formula & symmetry & case & theory & remark & result \\
\hline
film of SrF$_{2}$(110) (Fm$\bar{3}$m) on ZnSnP$_{2}$(110) (I$\bar{4}$2d) & - & - & r2SCAN+rVV10 & - & work of interfacial separation 0.701 J m⁻²; minimum interfacial distance 2.11 Å; dipole potential step across the interface -2.12 eV \\
calcite CaCO$_{3}$ & - & - & GW (G0W0 from HSE06) & - & calculated direct band gap 9.039 eV \\
trigonal Cd$_{2}$MnI$_{6}$ & P$\bar{3}$1m & on the lattice of Ca2MnI6 & r2SCAN+rVV10 & - & lowest Γ-point phonon frequency excluding acoustic modes (imaginary reported as negative) 36.64 cm-1 \\
amorphous aluminum hafnium oxynitride (Al$_{0.69}$Hf$_{0.31}$O$_{1.51}$N$_{0.096}$) & - & - & r²SCAN & a learned potential made the glass & DC dielectric constant 11.380 \\
trigonal La$_{3}$LuO$_{6}$ & P3m1 & +2.4% uniaxial strain along [0001] & r²SCAN & - & lowest Γ-point phonon frequency excluding acoustic modes (imaginary reported as negative) 53.68 cm-1; mean clamped-ion dielectric constant 4.386; long-wavelength index of refraction (isotropic average) 2.094; birefringence (n$_{e}$ − n$_{o}$) -0.045 \\
trigonal Be$_{6}$S$_{5}$O & P31m & - & PBEsol+D3(BJ) & - & total (electronic + ionic) dielectric constant 7.8 \\
monoclinic Ca$_{2}$Ni$_{2}$Al & C2/c & - & r²SCAN & - & bare Drude plasma energy 2.67 eV; lowest of the three principal unscreened plasma energies 1.92 eV; position of the lowest plasmon resonance 11.86 eV; plasmonic quality factor −ε$_{1}$/ε$_{2}$ at 633 nm 0.48; solar-weighted absorptance of an optically thick sample 38 %; luminous transmittance of a 10 nm thick film 30 % \\
tetragonal MgAg$_{3}$Al$_{2}$ & P4/mmm & - & r²SCAN & - & Mg-site V$_{zz}$ 0.36 ×10²¹ V/m²; electric field gradient asymmetry η at the magnesium nucleus 0.00; magnitude of C$_{Q}$(Mg) 1.73 MHz; maximum magnesium nuclear quadrupole resonance (NQR) frequency 0.518 MHz; Al-site V$_{zz}$ -0.42 ×10²¹ V/m²; electric field gradient asymmetry η at the aluminum nucleus 0.00 \\
Rb2NaYBr6 & P21/c & - & r2SCAN+rVV10 & - & magnitude of C$_{Q}$(Na) 0.268 MHz; maximum sodium nuclear quadrupole resonance (NQR) frequency 0.152 MHz; Y-site V$_{zz}$ 0.62 ×10²¹ V/m²; electric field gradient asymmetry η at the yttrium nucleus 0.49 \\
hexagonal MgIn$_{2}$As$_{2}$ & P6$_{3}$/mmc & - & r²SCAN & - & ε$_{1}$ at 633 nm 20; imaginary relative permittivity (2nk) at 633 nm 7.4 \\
BaSrGaGeN & P21/m & electrons & r2SCAN + spin-orbit coupling & The undoped crystal's own electrons and holes change the coefficient by 10 μV/K or more up to 10¹⁹ per cm³ at 300 K, up to 10²⁰ at 600 K and up to 10²⁰ at 900 K, and the second set's often at heavier doping and lower temperature too. Those values, of which some even have their sign reversed, hang on the gap, and on giving electrons and holes the same relaxation time. r2SCAN usually makes a gap too narrow. HSE06 gives these bands a gap of 0.37 eV & thermopower at 600 K for a doping level of 1e+18 cm⁻³ 85 μV K⁻¹; thermopower at 600 K for a doping level of 1e+19 cm⁻³ 41 μV K⁻¹; thermopower at 600 K for a doping level of 1e+20 cm⁻³ -152 μV K⁻¹; thermopower at 600 K for a doping level of 1e+21 cm⁻³ -56 μV K⁻¹ \\
AlP(110) (F$\bar{4}$3m)/LaAlO$_{3}$(110) (Pm$\bar{3}$m) heterojunction & - & - & r2SCAN+rVV10 with HSE06 band edges & - & E$_{v}$(AlP) - E$_{v}$(LaAlO$_{3}$) 3.23 eV; E$_{c}$(AlP) - E$_{c}$(LaAlO$_{3}$) 0.629 eV \\
triclinic Al$_{11}$O$_{15}$N & P1 & point defect V$_{Al}$, site 1a at 0.27 0.75 0.74 & r2SCAN with HSE06 band edges & - & donor level (0/+) above E$_{v}$ 0.22 eV; donor level (0/+) below E$_{c}$ 5.73 eV; triple acceptor level (3-/2-) above E$_{v}$ 4.18 eV; triple acceptor level (3-/2-) below E$_{c}$ 1.77 eV \\
triclinic C$_{8}$H$_{15}$N$_{3}$S & P$\bar{1}$ & - & r2SCAN+rVV10 & - & energy above the hull (EAH) 135 meV/atom; E$_{coh}$ per atom 4.35 eV atom⁻¹; mass per unit volume 1.33 g/cm3 \\
monoclinic ordered Ba$_{3}$RhI$_{0.5}$Br$_{1.5}$ & C2/m & - & r2SCAN+rVV10 & - & Ba 5d PDOS at E$_{F}$ (states/eV/Ba atom) 0.79; Rh 4d PDOS at E$_{F}$ (states/eV/Rh atom) 0.14; I 5p PDOS at E$_{F}$ (states/eV/I atom) 0.035; Br 4p PDOS at E$_{F}$ (states/eV/Br atom) 0.066 \\
film of TiO$_{2}$(112) (I4$_{1}$/amd) on AlAs(110) (F$\bar{4}$3m) & - & - & r2SCAN+rVV10 & - & work of interfacial separation 0.897 J m⁻²; minimum interfacial distance 1.74 Å; dipole potential step across the interface -0.150 eV \\